First-principles data

Task: estimate the HSE12s result for La3Rh2ZnGa2 in Amm2.
Answer: theoretical energy gap 0.0 eV

Q: What does r²SCAN+D3(BJ) give for Mg2TeCl2 in C2/m?
A: The compression modulus is 30 GPa.

Q: What does r²SCAN give for Cu4Au3Al in Immm?
A: The intermediate-to-maximum principal plasma frequency ratio is 0.93, the solar absorptance of a flat surface is 23 %, the luminous transmittance in daylight (10 nm film) is 44 %, the plasmonic FOM (−Re ε/Im ε) at 633 nm is 1.96, the reflectivity at 633 nm is 79 % and the difference in reflectivity between polarization directions at a wavelength of 633 nm is 4 points.

Q: What does r²SCAN and PBEsol+U give for AgCrTiS4 in Cm?
A: The ε_∞ is 17.0, the phonon contribution to the static permittivity is 43.9, the refractive index (RI) is 4.13, the optical birefringence is 0.875, the R (below E_g) is 0.372 and the electronic polarizability is 26.6 Å³ per formula unit.

Q: What does r²SCAN give for YPdAuIn in F-43m?
A: The enthalpy of formation is -0.8 eV atom⁻¹.

Q: What does r²SCAN give for FeRh4Ge2 in R-3m?
A: The absorptive part of the interband relative permittivity at 0.5 eV is 21, the absorptive part of the interband relative permittivity at 0.75 eV is 32, the absorptive part of the interband relative permittivity at 1 eV is 27, the absorptive part of the interband relative permittivity at 1.25 eV is 26, the absorptive part of the interband relative permittivity at 1.5 eV is 25 and the absorptive part of the interband relative permittivity at 2 eV is 26.

Task: estimate the r²SCAN+rVV10 result for Mn2V3Te8 in C2/m.
Answer: DOS at E_F with SOC 0.47 per eV per atom

Task: estimate the r²SCAN result for TiAgSn in P6_3/mmc.
Answer: EFG tensor eigenvalue V_zz for Sn 9.83 ×10²¹ V/m² and EFG asymmetry parameter η at the Sn site 0.14